GGA-PBEsol run on CaAl2HfO6 in R32, #155 finished: conventional cell volume (hexagonal axes, Z = 3) = 295.1 Å³
GGA-PBEsol run on CoPd3Sn4 in P-3m1 finished: volume of the unit cell = 151.1 Å³, number of atoms in the cell = 8
r2SCAN+SOC run on Hf2OsAl3 in P63/mmc, #194 finished: unit cell volume = 199.7 Å³, number of formula units Z = 2, volume per atom = 16.64 Å³
GGA-PBEsol run on SrLaAsSe in P21/m, #11 finished: unit cell volume (8 atoms) = 235.6 Å³
r²SCAN run on Na5H4F in R-3m, #166 finished: volume of the conventional unit cell (hexagonal axes) = 400.5 Å³, number of atoms in the cell = 30
r2SCAN+rVV10 run on SiC in P3m1, #156 finished: unit cell volume (Z = 4) = 84.99 Å³
r²SCAN run on Sr3Be2O5 in P21/c, #14 finished: cell volume (Z = 2) = 278.2 Å³
GGA-PBEsol run on Sn3SiO8 in P2/m finished: volume of the unit cell (12 atoms) = 132.9 Å³
GGA-PBEsol run on cubic perovskite BaSnO3 finished: unit cell volume (5 atoms) = 73.53 Å³
PET-MAD-S 1.6 (machine-learned potential) run on Nb2Rh2In in I4/mmm, #139 finished: unit-cell volume = 168.7 Å³, number of atoms in the cell = 10
r²SCAN run on ScHfSi2 in Amm2 finished: unit-cell volume (Z = 2) = 139.0 Å³
r²SCAN run on TaNbMoRh in F-43m, #216 finished: conventional cell volume = 260.0 Å³, number of atoms in the cell = 16
r²SCAN run on RbAl(SO4)2 in C2/m finished: unit-cell volume = 329.8 Å³, number of atoms in the cell = 24
GGA-PBEsol run on Ru3Pd3Ge2Si in Amm2, #38 finished: unit-cell volume = 255.3 Å³, number of formula units Z = 2
GGA-PBEsol run on Mg3SnSi2O8 in C2/m finished: unit cell volume (28 atoms) = 335.6 Å³
r2SCAN+U run on Mn3MoO6 in R3, #146 finished: volume of the conventional unit cell (hexagonal axes) = 341.1 Å³, number of formula units Z = 3, volume per atom = 11.37 Å³